Calculated properties

formula; symmetry; theory; volume per atom [Å³ per atom]
orthorhombic Ga₆HZr₂; Amm2; r2SCAN; 15.6
tetragonal Cu₂Sc; I4/mmm; PBEsol; 14.6